Within r²SCAN+rVV10, BrCa2Sb (C2/c, #15) is found to have a volume of the conventional unit cell of 993.0 Å³, a number of formula units Z of 8 and a volume per atom of 31.03 Å³.
Within hybrid DFT (HSE06), Cu2O5Re (C2/m, #12) is found to have a unit-cell volume (32 atoms) of 470.7 Å³.